## CoPr2BaS5 (No. 140)
DFT-r2SCAN results
vibrational free energy (50 K): 31 meV/atom
vibrational free energy (100 K): 27 meV/atom
vibrational free energy (200 K): 7 meV/atom
vibrational free energy (298 K): -24 meV/atom
vibrational free energy (600 K): -160 meV/atom
vibrational free energy (1000 K): -401 meV/atom

## FeMn2F6 (No. 136)
r²SCAN+U results
vibrational free energy (50 K): 45 meV/atom
vibrational free energy (100 K): 43 meV/atom
vibrational free energy (200 K): 30 meV/atom
vibrational free energy (298 K): 8 meV/atom
vibrational free energy (600 K): -101 meV/atom
vibrational free energy (1000 K): -303 meV/atom

## RhYTeO6 (No. 163)
DFT-r2SCAN results
vibrational free energy (50 K): 72 meV/atom
vibrational free energy (100 K): 71 meV/atom
vibrational free energy (200 K): 64 meV/atom
vibrational free energy (298 K): 49 meV/atom
vibrational free energy (600 K): -29 meV/atom
vibrational free energy (1000 K): -189 meV/atom

## LiSi2B (P42/nmc)
DFT-r2SCAN results
vibrational free energy (50 K): 73 meV/atom
vibrational free energy (100 K): 73 meV/atom
vibrational free energy (200 K): 68 meV/atom
vibrational free energy (298 K): 55 meV/atom
vibrational free energy (600 K): -16 meV/atom
vibrational free energy (1000 K): -167 meV/atom

## EuS2C2N2 (No. 15)
DFT-r2SCAN results
vibrational free energy (50 K): 83 meV/atom
vibrational free energy (100 K): 79 meV/atom
vibrational free energy (200 K): 64 meV/atom
vibrational free energy (298 K): 41 meV/atom
vibrational free energy (600 K): -66 meV/atom
vibrational free energy (1000 K): -260 meV/atom

## RbNaN2H4 (No. 62)
r²SCAN+rVV10 results
vibrational free energy (50 K): 168 meV/atom
vibrational free energy (100 K): 165 meV/atom
vibrational free energy (200 K): 154 meV/atom
vibrational free energy (298 K): 137 meV/atom
vibrational free energy (600 K): 54 meV/atom
vibrational free energy (1000 K): -101 meV/atom

## SnAg2Te2S (No. 36)
r²SCAN+rVV10 results
vibrational free energy (50 K): 20 meV/atom
vibrational free energy (100 K): 11 meV/atom
vibrational free energy (200 K): -20 meV/atom
vibrational free energy (298 K): -63 meV/atom
vibrational free energy (600 K): -237 meV/atom
vibrational free energy (1000 K): -527 meV/atom

## MnCsO4 (No. 62)
DFT-r2SCAN results
vibrational free energy (50 K): 67 meV/atom
vibrational free energy (100 K): 62 meV/atom
vibrational free energy (200 K): 43 meV/atom
vibrational free energy (298 K): 16 meV/atom
vibrational free energy (600 K): -102 meV/atom
vibrational free energy (1000 K): -313 meV/atom

## LBO (LiB3O5)
DFT-r2SCAN results
vibrational free energy (50 K): 124 meV/atom
vibrational free energy (100 K): 124 meV/atom
vibrational free energy (200 K): 119 meV/atom
vibrational free energy (298 K): 111 meV/atom
vibrational free energy (600 K): 59 meV/atom
vibrational free energy (1000 K): -56 meV/atom

## CeOCl (No. 129)
r²SCAN+U results
vibrational free energy (50 K): 41 meV/atom
vibrational free energy (100 K): 38 meV/atom
vibrational free energy (200 K): 23 meV/atom
vibrational free energy (298 K): -3 meV/atom
vibrational free energy (600 K): -121 meV/atom
vibrational free energy (1000 K): -337 meV/atom

## Zn2MgN2 (No. 164)
DFT-r2SCAN results
vibrational free energy (50 K): 55 meV/atom
vibrational free energy (100 K): 53 meV/atom
vibrational free energy (200 K): 42 meV/atom
vibrational free energy (298 K): 22 meV/atom
vibrational free energy (600 K): -76 meV/atom
vibrational free energy (1000 K): -264 meV/atom

## TaSrF7 (No. 11)
DFT-r2SCAN results
vibrational free energy (50 K): 53 meV/atom
vibrational free energy (100 K): 51 meV/atom
vibrational free energy (200 K): 37 meV/atom
vibrational free energy (298 K): 16 meV/atom
vibrational free energy (600 K): -89 meV/atom
vibrational free energy (1000 K): -285 meV/atom

## Sr5OSe4 (I4)
r²SCAN+rVV10 results
vibrational free energy (50 K): 24 meV/atom
vibrational free energy (100 K): 19 meV/atom
vibrational free energy (200 K): -5 meV/atom
vibrational free energy (298 K): -40 meV/atom
vibrational free energy (600 K): -192 meV/atom
vibrational free energy (1000 K): -452 meV/atom

## MgKSb (No. 129)
r²SCAN+rVV10 results
vibrational free energy (50 K): 25 meV/atom
vibrational free energy (100 K): 20 meV/atom
vibrational free energy (200 K): -4 meV/atom
vibrational free energy (298 K): -38 meV/atom
vibrational free energy (600 K): -188 meV/atom
vibrational free energy (1000 K): -446 meV/atom

## CoAsS (Pca21)
DFT-r2SCAN results
vibrational free energy (50 K): 50 meV/atom
vibrational free energy (100 K): 49 meV/atom
vibrational free energy (200 K): 39 meV/atom
vibrational free energy (298 K): 21 meV/atom
vibrational free energy (600 K): -75 meV/atom
vibrational free energy (1000 K): -260 meV/atom

## Ba2N2F (C2/c)
DFT-r2SCAN results
vibrational free energy (50 K): 49 meV/atom
vibrational free energy (100 K): 45 meV/atom
vibrational free energy (200 K): 27 meV/atom
vibrational free energy (298 K): -1 meV/atom
vibrational free energy (600 K): -124 meV/atom
vibrational free energy (1000 K): -344 meV/atom

## orthoferrite FeTbO3
r²SCAN+U results
vibrational free energy (50 K): 61 meV/atom
vibrational free energy (100 K): 59 meV/atom
vibrational free energy (200 K): 50 meV/atom
vibrational free energy (298 K): 33 meV/atom
vibrational free energy (600 K): -57 meV/atom
vibrational free energy (1000 K): -232 meV/atom

## GaTi3C2 MAX phase
DFT-r2SCAN results
vibrational free energy (50 K): 69 meV/atom
vibrational free energy (100 K): 68 meV/atom
vibrational free energy (200 K): 60 meV/atom
vibrational free energy (298 K): 44 meV/atom
vibrational free energy (600 K): -38 meV/atom
vibrational free energy (1000 K): -202 meV/atom

## BeZnS2 (No. 8)
DFT-r2SCAN results
vibrational free energy (50 K): 56 meV/atom
vibrational free energy (100 K): 54 meV/atom
vibrational free energy (200 K): 44 meV/atom
vibrational free energy (298 K): 25 meV/atom
vibrational free energy (600 K): -70 meV/atom
vibrational free energy (1000 K): -254 meV/atom

## Ga2CaO4 (No. 33)
DFT-r2SCAN results
vibrational free energy (50 K): 67 meV/atom
vibrational free energy (100 K): 65 meV/atom
vibrational free energy (200 K): 55 meV/atom
vibrational free energy (298 K): 38 meV/atom
vibrational free energy (600 K): -50 meV/atom
vibrational free energy (1000 K): -222 meV/atom

## Zn4MgTe5 (No. 156)
r²SCAN+rVV10 results
vibrational free energy (50 K): 24 meV/atom
vibrational free energy (100 K): 17 meV/atom
vibrational free energy (200 K): -8 meV/atom
vibrational free energy (298 K): -45 meV/atom
vibrational free energy (600 K): -201 meV/atom
vibrational free energy (1000 K): -469 meV/atom

## CrKSe2 (No. 166)
DFT-r2SCAN results
vibrational free energy (50 K): 29 meV/atom
vibrational free energy (100 K): 25 meV/atom
vibrational free energy (200 K): 5 meV/atom
vibrational free energy (298 K): -25 meV/atom
vibrational free energy (600 K): -162 meV/atom
vibrational free energy (1000 K): -403 meV/atom

## K2NaAlP2 (Ibam)
r²SCAN+rVV10 results
vibrational free energy (50 K): 35 meV/atom
vibrational free energy (100 K): 32 meV/atom
vibrational free energy (200 K): 15 meV/atom
vibrational free energy (298 K): -13 meV/atom
vibrational free energy (600 K): -139 meV/atom
vibrational free energy (1000 K): -365 meV/atom

## MgIn2O4 (Imma)
DFT-r2SCAN results
vibrational free energy (50 K): 64 meV/atom
vibrational free energy (100 K): 62 meV/atom
vibrational free energy (200 K): 54 meV/atom
vibrational free energy (298 K): 38 meV/atom
vibrational free energy (600 K): -48 meV/atom
vibrational free energy (1000 K): -218 meV/atom

## WTbB4 (No. 55)
DFT-r2SCAN results
vibrational free energy (50 K): 86 meV/atom
vibrational free energy (100 K): 85 meV/atom
vibrational free energy (200 K): 78 meV/atom
vibrational free energy (298 K): 66 meV/atom
vibrational free energy (600 K): -4 meV/atom
vibrational free energy (1000 K): -149 meV/atom

## SnKSb (No. 186)
r²SCAN+rVV10 results
vibrational free energy (50 K): 18 meV/atom
vibrational free energy (100 K): 10 meV/atom
vibrational free energy (200 K): -21 meV/atom
vibrational free energy (298 K): -63 meV/atom
vibrational free energy (600 K): -236 meV/atom
vibrational free energy (1000 K): -526 meV/atom

## cubic perovskite CaCsF3
DFT-r2SCAN results
vibrational free energy (50 K): 35 meV/atom
vibrational free energy (100 K): 31 meV/atom
vibrational free energy (200 K): 12 meV/atom
vibrational free energy (298 K): -17 meV/atom
vibrational free energy (600 K): -149 meV/atom
vibrational free energy (1000 K): -383 meV/atom

## CuFeF6 (R-3)
r²SCAN+U results
vibrational free energy (50 K): 56 meV/atom
vibrational free energy (100 K): 55 meV/atom
vibrational free energy (200 K): 45 meV/atom
vibrational free energy (298 K): 26 meV/atom
vibrational free energy (600 K): -68 meV/atom
vibrational free energy (1000 K): -249 meV/atom

## W3CsBr3Cl4 (No. 163)
r²SCAN+U+rVV10 results
vibrational free energy (50 K): 28 meV/atom
vibrational free energy (100 K): 22 meV/atom
vibrational free energy (200 K): -2 meV/atom
vibrational free energy (298 K): -36 meV/atom
vibrational free energy (600 K): -185 meV/atom
vibrational free energy (1000 K): -442 meV/atom

## Bi2SeO10Te2 (No. 15)
DFT-r2SCAN results
vibrational free energy (50 K): 61 meV/atom
vibrational free energy (100 K): 58 meV/atom
vibrational free energy (200 K): 43 meV/atom
vibrational free energy (298 K): 20 meV/atom
vibrational free energy (600 K): -86 meV/atom
vibrational free energy (1000 K): -283 meV/atom

## RuFeO4 (No. 109)
r²SCAN+U results
vibrational free energy (50 K): 71 meV/atom
vibrational free energy (100 K): 70 meV/atom
vibrational free energy (200 K): 63 meV/atom
vibrational free energy (298 K): 49 meV/atom
vibrational free energy (600 K): -28 meV/atom
vibrational free energy (1000 K): -186 meV/atom

## MnRb2O4 (No. 62)
r²SCAN+U results
vibrational free energy (50 K): 56 meV/atom
vibrational free energy (100 K): 51 meV/atom
vibrational free energy (200 K): 32 meV/atom
vibrational free energy (298 K): 4 meV/atom
vibrational free energy (600 K): -118 meV/atom
vibrational free energy (1000 K): -336 meV/atom